VS (Cmcm) / HSE06 / theoretical electronic band gap 0.00 eV
Cs2K4Zn2O5 (C2/m) / r2SCAN + spin-orbit coupling / Eg (r2SCAN+SOC) 2.20 eV
YScAu6 (Pmm2) / r2SCAN / unscreened intraband plasma energy 4.72 eV / lowest bare plasma energy over all polarisations 4.20 eV / first (lowest) plasmon energy 11.38 eV / negative of the ratio of the real to the imaginary part of the permittivity at 633 nm 0.39 / solar absorptance of an opaque sample 38 % / light transmittance τv of a 10 nm layer 35 %
anti-NiAs-type NbN, +1.6% axial strain along [0001] at fixed cross-section / r2SCAN / ρλ figure of merit for basal-plane transport 32.04 10⁻¹⁶ Ω m² / bulk resistivity × MFP, c direction 22.66 10⁻¹⁶ Ω m² / strain energy 5.548 meV/atom / uniaxial stress (+ tensile, − compressive) 10.43 GPa